At the r²SCAN level, Ba₆Na (P1̄) shows a shortest Na–Ba distance of 4.11 Å and a minimum Ba–Ba interatomic distance of 4.29 Å.
At the r2SCAN+rVV10 level, mercury selenide (HgSe) (Pmmn) shows a reflectivity at 450 nm of 35 %, a reflectivity at 550 nm of 37 %, a reflectivity at 633 nm of 38 % and a reflectivity at 650 nm of 38 %.
At the r2SCAN+rVV10 level, amorphous Sn69W16Zn15 oxide (remark: a learned potential made the glass) shows a dens. of 6.370 g/cm3, a modulus of elasticity in tension of 102.517 GPa, an avg. CN of cations of 5.500, a bond length averaged over all bonds of 2.019 Å and a formation energy E_f of -1.803 eV per atom.
According to GW (G0W0@r2SCAN), ordered inverse spinel zinc orthostannate (P4₁22) has a calculated minimum direct energy gap of 3.70 eV, a spectral weight of the quasiparticle peak at the VBM of 0.77, a CBM quasiparticle weight Z of 0.84, a calculated E_g^SOC of 3.70 eV and a calculated min. direct gap (incl. SOC) of 3.70 eV.
According to r²SCAN, Ni₃RhSe₄ (P4̄3m) has an atomic volume of 18.1 Å^3/atom.
According to r2SCAN, from the Fermi surface, N₃Sc₃Zr (I4̄3m) has an average plasma frequency of 1.97 eV.
At the r2SCAN with spin–orbit coupling level, CaTe₂ (I4/mcm) (remark: The undoped crystal's own electrons and holes change the coefficient by 10 μV/K or more up to 10¹⁸ per cm³ at 300 K, up to 10¹⁹ at 600 K and up to 10²⁰ at 900 K, and the second set's often at heavier doping and lower temperature too. Those values, of which some even have their sign reversed, hang on the gap, and on giving electrons and holes the same relaxation time. r2SCAN usually makes a gap too narrow. HSE06 gives these bands a gap of 0.58 eV) shows an intrinsic S_aa(300 K) of -34 μV/K, an intrinsic S_aa(600 K) of -68 μV/K, an intrinsic S_aa(900 K) of -67 μV/K, an intrinsic S_cc(300 K) of 177 μV/K, an intrinsic S_cc(600 K) of 109 μV/K and an intrinsic S_cc(900 K) of 83 μV/K.
According to r2SCAN+rVV10, FeKSe₂ (C2/c) has a 3p orbital population per K atom (occupied states) of 6.0, a DOS-weighted average of E − E_VBM over occupied K 3p states of -13.81 eV, a 3d orbital population per Fe atom (occupied states) of 6.3, a DOS-weighted average of E − E_VBM over occupied Fe 3d states of -3.67 eV, a 4p orbital population per Se atom (occupied states) of 4.9 and a DOS-weighted average of E − E_VBM over occupied Se 4p states of -2.42 eV.
According to MACE-MPA-0 (machine-learned potential), CaO₇Ti₂Zr (C2) has a lowest Γ-point phonon frequency excluding acoustic modes (imaginary reported as negative) of 101.8 cm⁻¹.
At the r²SCAN level, CaLaMgNbO₆ (Cm) (remark: signs depend on the cell's orientation) shows a linear electrooptic coefficient r62 (electronic only) of -0.57 pm/V, a linear electrooptic coefficient r42 (electronic only) of -0.29 pm/V, a linear electrooptic coefficient r21 (electronic only) of -0.58 pm/V, a linear electrooptic coefficient r33 (electronic only) of 0.46 pm/V, a linear electrooptic coefficient r23 (electronic only) of -0.29 pm/V and a linear electrooptic coefficient r51 (electronic only) of -0.41 pm/V.
According to r2SCAN+rVV10, C₃₆H₂₄Cl₄N₂O₈ (P1̄) has an avg. Bader charge (C) of 0.25 e, an avg. Bader charge (H) of 0.19 e, an avg. Bader charge (O) of -1.25 e, an avg. Bader charge (N) of -1.39 e and an avg. Bader charge (Cl) of -0.21 e.
According to the study of doping limits (r2SCAN, against HSE06's band edges), B₂O₅SrZn (C2) has an n-type doping limit below the conduction band minimum of 1.26 eV, a p-type Fermi-level pinning energy above the valence-band maximum of 1.29 eV and a lower of the n-type and p-type doping limits of 1.26 eV.
According to PBEsol+DMFT, vanadium diselenide (VSe₂) (Pnma) has a maximum PM-phase persistent d-shell moment of 0.979 μB, a highest instantaneous on-site magnetic moment of the d electrons of 2.056 μB and a quasiparticle mass enhancement of 2.289.
According to r²SCAN, neutral v(Se) in GeSe₈V₄ (I4̄m2) (Wyckoff 8i, x = 0.27, y = 0, z = 0.13, selenium-rich growth) has an E_f (unrelaxed) of 2.54 eV and a variation of the total magnetic moment of -0.3 μB.
At the r2SCAN with spin–orbit coupling level, AgAl₃As₂Te₂ (P4̄m2) (remark: The undoped crystal's own electrons and holes change the coefficient by 10 μV/K or more up to 10¹⁸ per cm³ at 900 K, and the second set's often at heavier doping and lower temperature too. Those values hang on the gap, and on giving electrons and holes the same relaxation time. r2SCAN usually makes a gap too narrow. HSE06 gives these bands a gap of 1.46 eV) shows an equilibrium electron-hole pair density of the undoped crystal at 600 K of 1.9e+15 cm⁻³ and an equilibrium electron-hole pair density of the undoped crystal at 900 K of 1.4e+17 cm⁻³.
At the r²SCAN level, α′H-dicalcium silicate (Pnma) shows a C11 of 153 GPa, a C12 of 78.2 GPa, a C13 of 74.7 GPa, a C22 of 203 GPa, a C23 of 80.1 GPa and a C33 of 172 GPa.
At the HSE06 with spin–orbit coupling level, Ba₂GeSe₂Te₂ (P2₁/m) shows an intrinsic S(900 K) along the σ_max axis of -623 μV/K, an intrinsic thermopower along the second most conductive direction at 900 K of 345 μV/K and an intrinsic S at T = 900 K along the principal axis with the smallest σ of 688 μV/K.
At the r²SCAN level, BaCe₂N₅Np (Immm) shows an atomic volume of 16.7 Å^3/atom.
At the r2SCAN+rVV10 with HSE06 band edges level, monolayer tin disulfide in contact with ruthenium(112̄0) (remark: the sheet didn't stay whole; this method failed a lab check: a barrier's change between two contacts, against spectra) shows a Schottky barrier height for electrons of 0.617 eV and a Schottky barrier height for holes of 1.85 eV.
At the GGA-PBEsol level, Ge₃SSe₃Sn (Pm) shows a highest Γ-point phonon frequency of the simulation cell of 199.3 cm⁻¹.
At the r²SCAN level, arsenic pentasulfide (As₂S₅) (P2₁/c) shows a bulk modulus K of 6 GPa.
At the r²SCAN level, B₄MoY (Pbam) (600 K) shows a frequency ω at which the normalized cumulative κ_L reaches 50% of 113 cm⁻¹ and a frequency ω at which the normalized cumulative κ_L reaches 90% of 177 cm⁻¹.
At the r2SCAN+rVV10 level, BeRbTe₃Ti (P2₁/m) shows a titanium 3d density of states at the Fermi energy per eV per titanium atom of 0.49, a tellurium 5s density of states at the Fermi energy per eV per tellurium atom of 0.001 and a tellurium 5p density of states at the Fermi energy per eV per tellurium atom of 0.032.
At the r2SCAN+rVV10 level, rocksalt yttrium phosphide (Fm3̄m) shows a bulk modulus K of 92 GPa.